Simulation summary

Within r²SCAN, AsBaO6Rh (space group P312, trigonal) is found to have an EFG Vzz (Ba) of -13.0 ×10²¹ V/m², an asymmetry parameter η of the Ba EFG tensor of 0.01, an absolute value of the nuclear quadrupole coupling constant of barium of 74.1 MHz, a highest NQR transition frequency for Ba of 37.1 MHz, an EFG Vzz (Rh) of -18.0 ×10²¹ V/m² and an asymmetry parameter η of the Rh EFG tensor of 0.03.

CGaTa3 (space group Cmcm, orthorhombic) was studied in HISS, where its mean density of states in a window of roughly ±0.4 eV centred on EF equals 0.276 states/eV per atom.

Within MACE-MPA-0 (machine-learned potential), the (110) surface of FePt2 (space group I4/mmm) (9.6 Å film) is found to have a specific surface energy of 2.1 J/m2.

Within r²SCAN, AuBa2Zn3 (space group Fmmm, orthorhombic) is found to have a closest Zn–Zn contact distance of 2.63 Å, a nearest-neighbour Au–Zn distance of 2.68 Å and a nearest-neighbour Ba–Au distance of 3.48 Å.

Co5Pt6W (space group Cmmm, orthorhombic) was studied in GGA-PBEsol, where its lowest Γ-point phonon frequency excluding acoustic modes (imaginary reported as negative) equals 82.03 cm^-1.

Mo2VW (space group Fm-3m, cubic) was studied in r²SCAN, where its plasma frequency equals 7.5 eV, its r.m.s. band velocity at the Fermi level equals 0.85 ×10⁶ m/s, its density of states at the Fermi level for both spins equals 0.45 per eV per atom, its electron-phonon coupling parameter λep equals 0.23, its electron–phonon transport coupling constant λtr equals 0.23 and its median phonon energy weighted by α_tr²F(ω)/ω equals 28 meV.

Within r²SCAN + SOC, holes in PbSe (space group Cmcm) (remark: The undoped crystal's own electrons and holes change the coefficient by 10 μV/K or more up to 10¹⁹ per cm³ at 900 K, and the second set's often at heavier doping and lower temperature too. Those values hang on the gap, and on giving electrons and holes the same relaxation time. r2SCAN usually makes a gap too narrow. HSE06 gives these bands a gap of 0.88 eV) is found to have a maximum S²σ/τ at 300 K of 21 ×10¹⁰ W/(m K² s), a maximum S²σ/τ at 600 K of 52 ×10¹⁰ W/(m K² s) and a maximum S²σ/τ at 900 K of 97 ×10¹⁰ W/(m K² s).

SnTe4Zr (space group Cmc2_1, orthorhombic) was studied in r²SCAN+rVV10, where its average Zr Bader charge equals 1.68 e, its average Sn Bader charge equals 0.52 e and its average Te Bader charge equals -0.55 e.

Within r²SCAN, barium bismuth oxyborate (space group P2_1/m, monoclinic) is found to have a ΔHf of -2.3 eV per atom.

Within HSE06 + SOC, p-type conduction in BaCu2GeS4 (space group P3_121, trigonal) is found to have a maximum S²σ/τ at 300 K of 5.3 ×10¹⁰ W/(m K² s) and a maximum S²σ/τ at 600 K of 11 ×10¹⁰ W/(m K² s).

Within r²SCAN, rubidium indium pyrophosphate (space group P2_1/c, monoclinic) is found to have an E_above_hull of 0.0 meV atom⁻¹, a cohesion energy of 5.10 eV per atom and a calculated density of 3.82 g cm⁻³.

Within r²SCAN, AgRh2Si (space group P4/mmm, tetragonal) is found to have a nearest-neighbour Rh–Si distance of 2.45 Å and a closest Ag–Ag contact distance of 2.87 Å.

Within r²SCAN with HSE06 band edges, O on As's site in FeAs2 (space group Pnnm) is found to have a zero-phonon energy for hole capture at a centre of charge 0 of 0.92 eV, a relaxation energy for hole capture in charge state 0 of 0.20 eV, an average phonon energy for hole capture in charge state 0 of 37 meV, a S (Huang–Rhys, lower bound) for h⁺ capture at q = 0 of 5.5, a crossing-point barrier for nonradiative multiphonon hole capture by the center in charge state 0 of 0.63 eV and a luminescence band maximum for radiative capture of a hole by the defect with charge 0 of 0.71 eV.

Within r²SCAN, 1T-chromium ditelluride (space group P-3m1, trigonal) is found to have a volume per atom of 27 Å3/atom.

Within r²SCAN+rVV10, Ir2Te4Zn (space group Fd-3m, cubic) (T = 600 K) is found to have a lattice thermal conductivity κL of 6.3 W/m·K, an isotope-pure lattice thermal conductivity (LTC) of 6.4 W/m·K, a κph with boundary scattering for 100 nm grains of 3.2 W/m·K, a lattice thermal diffusivity of 3.9 mm²/s, an isochoric heat capacity Cv of 1.64 MJ/(m³ K) and an anharmonic phonon line width in % of frequency (heat-capacity-weighted average) of 1.0.

CrV5W2 (space group I4/mmm, tetragonal) was studied in r²SCAN, where its d ln M/d ln V equals 6.62 and its bulk modulus −V(∂P/∂V) equals 210 GPa.